Computed values

At the GGA-PBEsol level, tetragonal ordered GaAs0.75Sb0.25 in P-4m2, no. 115 shows a c44 of 46.43 GPa, a Hill-averaged Poisson ratio of 0.258, an empirically estimated Vickers hardness of 5.567 GPa, a longitudinal sound speed in the polycrystalline material of 4.604 km s⁻¹, a transverse elastic wave velocity in the polycrystal of 2.629 km s⁻¹ and a Debye temperature from elastic constants of 300.1 K.
At the r²SCAN level, orthorhombic PdNiMg4La2 in Amm2, no. 38 (remark: metallic, and in good metals electrons carry most of the heat) shows a B/G of 2.51, a longitudinal sound velocity v_L of 4.16 km s⁻¹, a shear wave velocity of 2.12 km s⁻¹, a Debye-averaged speed of sound of 2.38 km s⁻¹, a Debye temperature of 249 K and a minimum phonon thermal conductivity of 0.58 W/m-K.
According to r2SCAN+rVV10, a statistically disordered mixed crystal of CdTeS (37.1% S) in F-43m, no. 216 has a heat of mixing of 23.7 meV atom⁻¹, an alloy interaction parameter of 0.203 eV per shared site, a density of 5.54 g/cm³ and a volume expansion relative to Vegard's rule of -0.6 %.
At the r2SCAN+rVV10 level, monoclinic Hg3Tl2S4 in C2/c, no. 15 shows a hole eff. mass (5° from c) of 0.87 m_e, an effective hole mass parallel to b of 0.96 m_e and a hole eff. mass (5° from bc-plane normal) of 1.2 m_e.